According to SOGGA11, In3Al2P4As (R3m) has a conventional cell volume (hexagonal axes) of 727.1 Å³ and a number of atoms in the cell of 30. At the r²SCAN+rVV10 level, Rb3TlTe2 (Ibam) shows a conventional cell volume of 1032 Å³ and a number of formula units Z of 4. According to hybrid DFT (HSE06), InSb (R-3m) has a conventional cell volume (hexagonal axes, Z = 3) of 167.2 Å³. At the hybrid DFT (HSE06) level, Y3Co7Ni2 (R-3m) (remark: doubtful) shows a conventional cell volume (hexagonal axes, Z = 3) of 562.0 Å³ and a volume per atom of 15.61 Å³. According to Stillinger-Weber (force field), Cd2HgS3 (Cc) has a conventional cell volume (Z = 4) of 598.4 Å³ and a volume per atom of 24.93 Å³. At the DFT (r2SCAN) level, NdSF (P4/nmm) shows a conventional cell volume of 106.6 Å³ and a number of atoms in the cell of 6. According to SevenNet-l3i5 (machine-learned potential), IrAl3 (P6_3/mmc) has a conventional cell volume of 124.8 Å³ and a number of formula units Z of 2. According to hybrid DFT (HSE06), Pb2RuBiO6 (Fm-3m) has a conventional cell volume (40 atoms) of 587.3 Å³ and a volume per atom of 14.68 Å³. At the hybrid DFT (HSE06) level, Pb3Be2S5 (I4/mmm) shows a conventional cell volume (Z = 2) of 453.7 Å³. According to r²SCAN+rVV10, SnP2S6 (C2) has a conventional cell volume (Z = 16) of 3303 Å³ and a volume per atom of 22.94 Å³. According to MACE-MPA-0 (machine-learned potential), Hf4O (Pm-3m) has a conventional cell volume (Z = 1) of 89.82 Å³. According to DFT (PBEsol), Cu2CdSnO4 (P-3m1) has a conventional cell volume of 115.8 Å³ and a number of formula units Z of 1.